Computed values

compound	symmetry	method	result
Sn2AgAuCu	P3m1	DFT-HSE06	volume of the conventional unit cell 103.0 Å³; number of atoms in the cell 5; volume per atom 20.59 Å³
tungsten mononitride (WN)	I4/mmm	DFT (LDA)	volume of the conventional unit cell (8 atoms) 90.91 Å³
C5H6Br2S5	P-1	r2SCAN+rVV10	volume of the conventional unit cell (Z = 2) 559.4 Å³
CdBeSi2As4	I-4	DFT-r2SCAN	volume of the conventional unit cell 342.0 Å³; number of atoms in the cell 16; volume per atom 21.37 Å³
NaLiZnTe2	P3m1	DFT-HSE06	volume of the conventional unit cell 132.3 Å³; number of formula units Z 1
cobalt distannide (CoSn2)	I4/mcm	DFT-r2SCAN	volume of the conventional unit cell 217.8 Å³; number of atoms in the cell 12; volume per atom 18.15 Å³
Ba2CuO5B	I-42m	DFT-r2SCAN	volume of the conventional unit cell (Z = 4) 495.7 Å³; volume per atom 13.77 Å³
Ta5Ru6Ge	Immm	DFT-r2SCAN	volume of the conventional unit cell (Z = 2) 367.9 Å³
TiZrSiGe	Pm	DFT-r2SCAN	volume of the conventional unit cell 134.8 Å³; number of atoms in the cell 8
Ni2LiSi	Fm-3m	AM05	volume of the conventional unit cell (Z = 4) 164.5 Å³
CdI2-type GeI2	P-3m1	HSE06+D3	volume of the conventional unit cell 101.4 Å³; number of formula units Z 1
Cs6Cl5F	C2/m	r2SCAN+rVV10	volume of the conventional unit cell (Z = 2) 923.5 Å³; volume per atom 38.48 Å³
Re2Ta2C3	R-3m	DFT-r2SCAN	volume of the conventional unit cell (hexagonal axes, 21 atoms) 243.8 Å³
Al2Mg3O6	R3m	rigid-ion Morse (force field)	volume of the conventional unit cell (hexagonal axes, Z = 3) 345.6 Å³
MgBaOS	P63mc	PBEsol+U	volume of the conventional unit cell (8 atoms) 176.3 Å³
211 MAX phase chromium aluminum carbide	-	DFT-HSE06	volume of the conventional unit cell 85.25 Å³; number of formula units Z 2